crystal, theory, remark, refractive index (633 nm)
"amorphous SnO₂-ZnO-In₂O₃ (31.8 mol% ZnO and 2.6 mol% In₂O₃, balance SnO₂)", r2SCAN with HSE06's shift, a learned potential made the glass, 2.072
"amorphous Ga₂O₃-ZnO-In₂O₃ (29.3 mol% Ga₂O₃ and 21.1 mol% In₂O₃, balance ZnO)", r2SCAN with HSE06's shift, a learned potential made the glass, 2.014
"amorphous Ga₂O₃-In₂O₃-SnO₂ (30.4 mol% Ga₂O₃ and 29.6 mol% In₂O₃, balance SnO₂)", r2SCAN with HSE06's shift, a learned potential made the glass, 2.023
amorphous In40Al39Sn21 oxide, r2SCAN with HSE06's shift, a learned potential made the glass, 1.935
amorphous Si₀.₅₄C₀.₁₁N₀.₂₁H₀.₁₄ (mass density 2.229 g cm⁻³), r2SCAN with HSE06's shift, a learned potential made the glass; this method failed a lab check: refractive index, 3.007
"amorphous SnO₂-In₂O₃-ZnO (15.6 mol% ZnO and 11.7 mol% In₂O₃, balance SnO₂)", r2SCAN with HSE06's shift, a learned potential made the glass, 2.085
amorphous SnO₂-ZnO-Ga₂O₃ (molar ratio 45.6:43.3:11.1), r2SCAN with HSE06's shift, a learned potential made the glass, 2.032
amorphous In68Zn20Sn12 oxide, r2SCAN with HSE06's shift, a learned potential made the glass, 2.145
amorphous SnO₂-Ga₂O₃-MgO (molar ratio 74:15.6:10.4), r2SCAN with HSE06's shift, a learned potential made the glass, 2.008
"amorphous In₂O₃-ZnO (41.8 mol% In₂O₃, balance ZnO)", r2SCAN with HSE06's shift, a learned potential made the glass, 2.173